Calculated properties

B3 MgSe; PBEsol, with HSE06's band energies; acoustic phonon contribution to electron resistivity (to the nearest 5%) 15 %; τm (electrons) 41 fs; electron mobility along the highest-mobility axis (full matrix elements) 330 cm²/(V s); abs(S) at ne = 10¹⁸ cm⁻³ (same model) 250 uV/K; m*_DOS (electrons, HSE06 bands) 0.21 m_0; percentage of hole resistivity due to acoustic phonon scattering (rounded to the nearest 5%) 25 %
BaSm2PtO5 (barium samarium platinum oxide) [P4/mbm]; PBEsol, with HSE06's band energies; acoustic phonon contribution to electron resistivity (to the nearest 5%) 5 %; τm (electrons) 11 fs; electron mobility along the highest-mobility axis (full matrix elements) 29 cm²/(V s); abs(S) at ne = 10¹⁸ cm⁻³ (same model) 460 uV/K; m*_DOS (electrons, HSE06 bands) 1.11 m_0; basal-plane electron mobility (tetragonal, trigonal or hexagonal crystal) 29 cm²/(V s)
Ca4ZnO5 [I4]; PBEsol, with HSE06's band energies; acoustic phonon contribution to electron resistivity (to the nearest 5%) 5 %; τm (electrons) 18 fs; electron mobility along the highest-mobility axis (full matrix elements) 76 cm²/(V s); abs(S) at ne = 10¹⁸ cm⁻³ (same model) 330 uV/K; m*_DOS (electrons, HSE06 bands) 0.42 m_0; basal-plane electron mobility (tetragonal, trigonal or hexagonal crystal) 70 cm²/(V s)
MgCdSe2 [P-4m2]; PBEsol, with HSE06's band energies; acoustic phonon contribution to electron resistivity (to the nearest 5%) 5 %; τm (electrons) 39 fs; electron mobility along the highest-mobility axis (full matrix elements) 390 cm²/(V s); abs(S) at ne = 10¹⁸ cm⁻³ (same model) 240 uV/K; m*_DOS (electrons, HSE06 bands) 0.17 m_0; basal-plane electron mobility (tetragonal, trigonal or hexagonal crystal) 390 cm²/(V s)